{"compound": "CrPdLiO4", "space_group": "P4122", "system": "double counting: following, bands: r2scan, kelvin: 600, wavelength: 633", "method": "r2SCAN+DMFT at 600 K with no U on the anions, paramagnetic, at long wavelengths", "long-wavelength refractive index from DMFT": 2.69}
{"compound": "NiV2O10Se2", "space_group": "P-1", "method": "r2SCAN+DMFT at 600 K with no U on the anions, paramagnetic, at long wavelengths", "long-wavelength refractive index from DMFT": 2.36}
{"compound": "GaFeMgO4", "space_group": "Imma", "method": "PBEsol+DMFT at 600 K with no U on the anions, paramagnetic, at long wavelengths", "long-wavelength refractive index from DMFT": 1.902}